| crystal | space group | case | theory | remark | result |
|---|---|---|---|---|---|
| Cs2RbAgF4 | Immm, no. 71 | - | DFT (LDA) | - | mean electron effective mass 0.69 electron masses |
| NiHg | Pm-3m | - | DFT-r2SCAN | - | nearest neighbours (Ni–Hg) 2.69 Å |
| CsNbWO6 | Imma, no. 74 | - | DFT-r2SCAN | - | mean Bader charge (Cs) 0.92 e; mean Bader charge (Nb) 2.92 e; mean Bader charge (W) 3.20 e; mean Bader charge (O) -1.17 e |
| TiAu | P4/mmm, no. 123 | - | DFT-r2SCAN | - | field gradient Vzz (Ti) 2.66 ×10²¹ V/m²; field gradient's asymmetry (Ti) 0.00; quadrupole coupling size (Ti) 15.9 MHz; highest NQR line (Ti) 3.41 MHz |
| double perovskite Cs2BiCuBr6 | - | - | r2SCAN with spin–orbit coupling | - | r2SCAN gap with the coupling 0.72 eV |
| LaAg2O4 | I4_1/a, no. 88 | - | GAM | doubtful: it includes the strain energy of another functional's geometry | formation energy -1.0 eV per atom |
| Tl2TeAt4 | I4/mmm, no. 139 | - | r2SCAN+rVV10 | - | calculated least direct gap 1.19 eV; calculated band gap with spin-orbit coupling 0.70 eV; calculated least direct gap with spin-orbit coupling 0.70 eV |
| MnCoNiSb | F-43m | - | DFT-r2SCAN | - | plasma frequency 4.84 eV; rms Fermi velocity 4.80 ×10⁵ m/s; resistivity times mean free path 13.2 ×10⁻¹⁶ Ω m²; spin polarisation of current 72 % |
| C16H13ClINO | P-1, no. 2 | - | r2SCAN+rVV10 | - | distance to the next valence band 0.02 eV |
| BaSb2B2O7 | R32 | Co on Sb's site | r2SCAN with HSE06 band edges | - | unpaired electrons (charge +1) 3; unpaired electrons (charge 0) 4; unpaired electrons (charge -1) 3 |
| Tl2NpCl6 | P2_1/c, no. 14 | - | r2SCAN+rVV10 | - | energy above hull 0.0 meV/atom; cohesive energy 3.76 eV/atom; density 5.36 g/cm³; formation energy with spin-orbit coupling -1.769 eV/atom |
| Sr2Zr7O16 | P-1, no. 2 | - | DFT-r2SCAN | - | volume 13 Å³ per atom |
| FeSc2NpO8 | Cmmm, no. 65 | - | r2SCAN+U | - | largest spin moment within a sphere 3.95 μB |
| GeSi2As4 | I-42m | at 300 K | DFT-r2SCAN | - | cubic forces at classical thermal displacements percent of harmonic 15; four phonon percent of heat carrying phonons scattering 6; tunnelling percent of conductivity 0.00 |
| CaLaMg6 | Amm2 | - | DFT-r2SCAN | - | nearest neighbours (Mg–Mg) 3.11 Å; nearest neighbours (La–Mg) 3.38 Å; nearest neighbours (Ca–Mg) 3.40 Å |
| P-3m1 TiS2(0001) on Fm-3m CsH(111) | - | - | r2SCAN+rVV10 | - | work of separation 0.44 J/m²; shortest distance across 3.46 Å; interface dipole 3.86 eV |